Calculated properties

- Rb2Sn2O3 [I213]: r2SCAN meta-GGA calculated density 4.66 g/cm3, E_compound − E_competing phases -62 meV/atom, cohesive energy per atom 3.93 eV per atom
- CuBr(110) [F-43m]/ZnS(110) [F-43m] heterointerface: r2SCAN+rVV10 with HSE06 band edges valence band discontinuity ΔE_v (positive if higher in the film) 0.968 eV, conduction band discontinuity ΔE_c (positive if higher in the film) -0.249 eV
- Sr8Sb4OF2 [I4/mmm]: r2SCAN+rVV10 heat of formation -2.13 eV per atom
- Mn2AlB2 MAB phase, (001) plane strained biaxially by +3%, remaining dimensions unchanged: r2SCAN meta-GGA frequency of the lowest Γ-point optical mode (negative values denote imaginary frequencies) 148.3 cm^-1
- V5Mo2Ir [I4/mmm], 193Ir Mössbauer spectrum: r2SCAN meta-GGA Ir isomer shift δ (vs. Ir metal) 1.93 mm/s
- In2AlAsSe3 [Cm]: r2SCAN+rVV10 and r2SCAN average LO phonon energy 22 meV
- Cr4Al11 [P-1]: r2SCAN meta-GGA single-crystal elastic constant C11 199 GPa, single-crystal elastic constant C12 13.5 GPa, single-crystal elastic constant C13 65.8 GPa, single-crystal elastic constant C22 232 GPa, single-crystal elastic constant C23 52.4 GPa, single-crystal elastic constant C33 209 GPa
- Pmmn Cu3Ge(100) on Pmc21 AlInN2(110) [wurtzite (10-10)]: r2SCAN+rVV10 with HSE06 band edges (remark: this method failed a lab check: a barrier's change between two metals on one substrate) barrier height Φ_Bn 0.63 eV, barrier height Φ_Bp 1.89 eV
- Ag2ZnSnS4(101) surface [I-42m], top layer half a plane of Zn, then S, from the bulk band edges: HSE06 hybrid DFT surface ionization potential (IP) 6.18 eV
- C14H24F4N4Ti [P-1]: r2SCAN+rVV10 energy above hull (E_hull) 143 meV/atom, cohesive energy per atom 4.56 eV per atom, calculated density 1.59 g/cm3
- BN [F-43m], O–vacancy complex (O(N)–V(N)): PBE0 (remark: O_N–v_N can rearrange into a lower defect; at or just beyond a band edge in HSE06) (3+/2+) triple donor level above the valence band 0.34 eV, (3+/2+) triple donor level below the conduction band 6.21 eV
- Ni2Pt2Cu3 [C2/m]: r2SCAN meta-GGA worst-axis resistivity scaling figure of merit ρ_0 × λ 19.2 ×10⁻¹⁶ Ω m²